Calculated properties

According to r2SCAN+rVV10, InY2S (R3m, rhombohedral) has an electron occupation of the 3p subshell per sulfur atom of 4.5 and an occupied S 3p band center relative to the Fermi level of -5.17 eV. According to r²SCAN, Sc5TiNi6 (Immm) has a principal EFG component V_zz at the Ti site of -0.52 ×10²¹ V/m², an asymmetry parameter η of the Ti EFG tensor of 0.53, a modulus of the titanium nuclear quadrupole coupling e²Qq/h of 3.10 MHz and a highest-frequency Ti NQR line of 0.645 MHz. According to r2SCAN+U shifted to the HSE06 gap, Mn3Al2Si3O12 (Ia-3d) has a direct-transition absorption onset at α = 10 × 10⁴ cm⁻¹ of 7.23 eV, a coefficient of direct absorption for 589 nm light of 0.00 per μm and a photovoltaic efficiency limit of a 0.5 μm film from direct optical transitions of 0.0 %. At the PBEsol level, Pt5IrMo2 (Amm2, orthorhombic) shows an electronic DOS in a window of about ±0.4 eV centered on the Fermi energy of 0.916 states/eV per atom and a formation energy referenced to the P63/mmc phases of MoIr3 and MoPt3 of 32.59 meV atom⁻¹.